Computed values

compound & symmetry & functional & G_VRH [GPa] & aggregate Young's modulus Y (VRH) [GPa] & Γ-point frequency of the computational cell's topmost phonon branch [1/cm] & ΔH_mix relative to CdZn3Se4 (Pmm2) and CdZn3Te4 (Pmm2) [meV per atom] & ν_VRH & longitudinal wave velocity of the polycrystalline aggregate [km/s] \\
\hline
CdZn3Te2Se2 & Pmm2 & MACE-MPA-0 (machine-learned potential) & 19.69 & 51.76 & 196.6 & 20.50 & 0.315 & 3.705 \\